DFT results

DFT-HSE06 run on InTi₂Mo [P4/mmm] finished: mean density of states in a window of roughly ±0.2 eV centred on EF = 0.445 states/eV per atom, average Fermi velocity = 4.312 10⁵ m/s